Simulation summary

ZnMnCr2F8 (C2/m), at 300 K; r2SCAN+U; lattice thermal conductivity κL in the a direction 3.7 W m-1 K-1; b-axis lattice thermal conductivity 4.5 W m-1 K-1; κL,c 4.4 W m-1 K-1
Sr2AlRu2VO10 (C2); hybrid DFT (HSE06); computed energy gap 1.77 eV